When CsKCuSb [Cmcm] is calculated with r²SCAN+rVV10, the volume of the unit cell (Z = 4) is 554.6 Å³. We ran PBEsol on MoNbCSn [P-3m1, trigonal] and found that its unit-cell volume (8 atoms) is 119.8 Å³. We ran r²SCAN on Al6Ca2O11 [P4_2/mnm, tetragonal] and found that its unit cell volume is 354.2 Å³, its number of atoms in the cell is 38 and its volume per atom is 9.320 Å³. When Sc2TeSe3 [P-4m2] is calculated with PBEsol, the conventional cell volume is 128.3 Å³ and the number of formula units Z is 1. When AlGa4P4As [I-4m2, tetragonal] is calculated with r²SCAN, the unit cell volume (20 atoms) is 415.8 Å³. When UCe6S12 [R-3, rhombohedral] is calculated with r²SCAN+rVV10, the volume of the conventional unit cell (hexagonal axes) is 1492 Å³ and the number of atoms in the cell is 57. When Li7Si2O6(AsO4) [P21] is calculated with r²SCAN, the cell volume V is 398.8 Å³, the number of atoms in the cell is 40 and the volume per atom is 9.970 Å³. When Li8B18O [P-3m1, trigonal] is calculated with r²SCAN, the conventional cell volume (Z = 1) is 244.1 Å³. When Ba4SbCl5 [Immm] is calculated with PET-OMat-S (machine-learned potential), the unit cell volume (Z = 2) is 786.2 Å³. When Pb7Se2Te5 [C2/m, monoclinic] is calculated with PBEsol, the volume of the conventional unit cell (28 atoms) is 894.3 Å³ and the volume per atom is 31.94 Å³. We ran r²SCAN on Ti6MgCa5O18 [P3, trigonal] and found that its unit cell volume (30 atoms) is 336.3 Å³. We ran PBEsol on In2ZnLu6 [P-62m, hexagonal] and found that its cell volume is 222.5 Å³, its number of atoms in the cell is 9 and its volume per atom is 24.72 Å³. When AgLi [R-3m, rhombohedral] is calculated with LDA, the unit-cell volume (hexagonal axes, Z = 3) is 90.49 Å³. We ran SevenNet-l3i5 (machine-learned potential) on Tl2RbGd3S6 [C2/m, monoclinic] and found that its unit cell volume (Z = 2) is 662.2 Å³. We ran HSE06+D3 on cesium silver bismuth chloride double perovskite and found that its volume of the conventional unit cell is 1228 Å³, its number of formula units Z is 4 and its volume per atom is 30.71 Å³. We ran HSE06+D3(BJ) on Bi8Te3S9 [Pm] and found that its cell volume (20 atoms) is 516.6 Å³. When PrLi2K5F10 [Pnma, orthorhombic] is calculated with r²SCAN, the volume of the conventional unit cell is 1099 Å³ and the number of atoms in the cell is 72. We ran TPSS on CdSiSb2 [I-42d, tetragonal] and found that its unit-cell volume is 493.4 Å³, its number of formula units Z is 4 and its volume per atom is 30.84 Å³. We ran r²SCAN+U+rVV10 on MnLiBr3 [P6_322, hexagonal] and found that its cell volume is 235.2 Å³ and its number of atoms in the cell is 10. We ran LDA on ZnMgO2 [R-3m, rhombohedral] and found that its volume of the unit cell (hexagonal axes) is 109.8 Å³ and its number of atoms in the cell is 12. We ran HSE06 on SiSSe [I2_12_12_1, orthorhombic] and found that its cell volume V (12 atoms) is 294.7 Å³. When MgCoRu2C [P4/mmm] is calculated with r²SCAN, the unit-cell volume (Z = 1) is 61.95 Å³. We ran MS2 on rock-salt RbF [Fm-3m] and found that its volume of the unit cell (8 atoms) is 181.2 Å³. We ran r²SCAN on NiYAs [P6_3/mmc, hexagonal] and found that its unit cell volume (Z = 4) is 217.6 Å³.